Computed values

With r2SCAN meta-GGA, we obtain for tetragonal Ca2Au4Zn3Al (P-4m2) a real part of the relative permittivity at 633 nm of -17 and an absorptive part ε_2 of the complex permittivity for 633 nm light of 12.
Calculations on trigonal Ti2C (P-3m1) with r2SCAN meta-GGA yield an ε_2 at 0.5 eV excluding the intraband (Drude) term of 30, an ε_2 at 0.75 eV excluding the intraband (Drude) term of 32, an ε_2 at 1 eV excluding the intraband (Drude) term of 28, an ε_2 at 1.25 eV excluding the intraband (Drude) term of 15, an ε_2 at 1.5 eV excluding the intraband (Drude) term of 18 and an ε_2 at 2 eV excluding the intraband (Drude) term of 10.
Calculations on monoclinic TiCu6Zn (C2/m) with r2SCAN meta-GGA yield a wavelength at the reflectance minimum of 700 nm and a dip reflectivity R_dip of 57 %.
With r2SCAN meta-GGA, we obtain for tetragonal Pt4CuZn3 (I4/mmm) a volume of 14.0 Å³/atom.
With r2SCAN meta-GGA, we obtain for cubic SrPdAu4 (F-43m) an unscreened plasma frequency of 4.46 eV, an rms electron group velocity at E_F of 8.43 ×10⁵ m/s and a ρ_0λ product of 21.0 ×10⁻¹⁶ Ω m².
Calculations on monoclinic Ba3ErNp2O9 (Cm) with r2SCAN meta-GGA (remark: 4f levels left out) yield an E above hull of 15 meV/atom, a ρ_calc of 7.98 g/cm^3 and a total magnetization excluding 4f moments of 0.00 μB per formula unit.
Calculations on Hg3BeS4 (I-42m) with r2SCAN meta-GGA (remark: signs depend on the cell's orientation) yield a linear electro-optic coefficient r41 of 12.0 pm/V and a linear electro-optic coefficient r63 of 11.7 pm/V.
With PET-MAD-S 1.6 (machine-learned potential), we obtain for trigonal Mg7Bi2 (P-31m) an enthalpy of formation of -0.01 eV/atom.
With r2SCAN meta-GGA, we obtain for rhombohedral CaLa2Ag9 (R-3m) a real part of the relative permittivity at 633 nm of -13 and an absorptive part ε_2 of the complex permittivity for 633 nm light of 13.
With r2SCAN+rVV10 with HSE06 band edges, we obtain for P6/mmm LaGa2(10-12) on P4/nmm SrHBr(001) (remark: this method failed a lab check: a barrier's change between two metals on one substrate) an n-type Schottky barrier of 0.67 eV and a p-type Schottky barrier of 4.10 eV.
Calculations on triclinic BaSr2Si3O9 (P-1) with r2SCAN shifted to the HSE06 gap yield an E_onset (direct absorption, α = 1/μm) of 7.08 eV, a computed optical absorption onset relative to E_g of 0.82 eV, an E_onset (direct absorption, α = 10/μm) of 7.83 eV, a direct optical absorption coefficient α at λ = 589 nm of 0.00 per μm and a maximum theoretical PV efficiency for a 0.5-micrometer-thick absorber (direct absorption only) of 0.0 %.
Calculations on monoclinic NH4SnBr3 (P2_1) with r2SCAN+rVV10 yield an E above hull of 8 meV/atom, a cohesive energy E_c of 3.12 eV/atom, a ρ_calc of 3.66 g/cm^3 and a formation energy per atom including spin-orbit coupling of -0.665 eV/atom.
With r2SCAN meta-GGA, we obtain for orthorhombic CrMnB2 (Amm2) a V_zz(Cr) of -2.11 ×10²¹ V/m², a Cr-site field-gradient asymmetry parameter of 0.69, a magnitude of C_Q(Cr) of 7.66 MHz, a highest NQR transition frequency for Cr of 4.12 MHz, a V_zz(Mn) of 1.26 ×10²¹ V/m² and a Mn-site field-gradient asymmetry parameter of 0.96.
With r2SCAN meta-GGA, we obtain for triclinic Ba6Bi2O11 (P1) a reaction energy for O2 evolution of 3.14 eV per molecule and a first-step weight loss due to O2 release of 2.3 %.
With r2SCAN + SOC, we obtain for YCu2ScTe4 (P2/m) (remark: The undoped crystal's own electrons and holes change the coefficient by 10 μV/K or more up to 10¹⁸ per cm³ at 300 K, up to 10¹⁹ at 600 K and up to 10²⁰ at 900 K, and the second set's often at heavier doping and lower temperature too. Those values hang on the gap, and on giving electrons and holes the same relaxation time. r2SCAN usually makes a gap too narrow. HSE06 gives these bands a gap of 0.49 eV) a S (undoped, τ ∝ 1/DOS, 300 K) of 51 μV/K, a S (undoped, τ ∝ 1/DOS, 600 K) of 28 μV/K and a S (undoped, τ ∝ 1/DOS, 900 K) of 41 μV/K.
With HSE06 hybrid DFT, we obtain for trigonal LaMnBiO6 (P312) (remark: not the ground state) a computed VBM–CBM gap of 3.35 eV.